Computed values

At the DFT-PBEsol level, a Cu_Co center (8-fold site) in Co₃Fe₂ in I4/mmm, tetragonal (site fraction 1/15) shows an electronic DOS in a window of about ±0.4 eV centered on the Fermi energy of 0.830 states/eV per atom, an electron spin polarization in an energy window around EF of -57.33 %, a net spin magnetization integrated over the cell of 50.1 μ_B and a highest spin magnetic moment among all atomic sites of 2.699 μ_B.